First-principles data

Formula; Symmetry; Theory; Result
SiGe; P63/mmc, No. 194; GFN1-xTB (tight binding); "conventional cell volume 74.30 Å³; number of formula units Z 2; volume per atom 18.57 Å³"
In2AsP; P-4m2; PET-OMAD-S (machine-learned potential); "unit cell volume 107.1 Å³; number of atoms in the cell 4"
Pt5Li; P4/mmm; OFR2; "unit-cell volume 87.38 Å³; number of atoms in the cell 6"
half-Heusler FeNiSb; -; r2SCAN meta-GGA; "unit cell volume (Z = 4) 197.6 Å³; volume per atom 16.47 Å³"
ZnTi3N4; R3m, No. 160; r2SCAN meta-GGA; "unit cell volume (hexagonal axes, 24 atoms) 240.5 Å³; volume per atom 10.02 Å³"
Zn4SSeTe2; I-42m, No. 121; HSE06 hybrid DFT; "cell volume 401.8 Å³; number of formula units Z 2"
ZrSnO4; P212121, No. 19; DFT (PBEsol); unit-cell volume (24 atoms) 266.6 Å³
HoCoSn; Pnma; r2SCAN meta-GGA; volume of the conventional unit cell (Z = 4) 247.4 Å³